{"compound": "lanthanum hafnium oxynitride", "space_group": "I2_12_12_1", "method": "r2SCAN", "remark": "without LO-TO splitting", "maximum zone-center phonon frequency (no LO-TO splitting) [cm⁻¹]": 839}
{"compound": "RuPd7", "space_group": "Fm-3m", "method": "r2SCAN", "PDOS(E_F) of ruthenium 4d orbitals per eV per atom of Ru": 1.21, "PDOS(E_F) of palladium 4d orbitals per eV per atom of Pd": 1.27}
{"compound": "ZnInGaSe4", "space_group": "I-4", "method": "r2SCAN+rVV10 and r2SCAN", "average longitudinal optical (LO) phonon energy [meV]": 28}
{"compound": "NiMnVS4", "space_group": "Imma", "method": "r2SCAN", "magnitude of e²qQ/h at the Mn site [MHz]": 7.58, "highest nuclear quadrupole resonance frequency of manganese [MHz]": 2.22, "electric field gradient V_zz at V [×10²¹ V/m²]": -3.45, "V-site field-gradient asymmetry parameter": 0.64, "magnitude of e²qQ/h at the V site [MHz]": 4.33, "highest nuclear quadrupole resonance frequency of vanadium [MHz]": 0.888}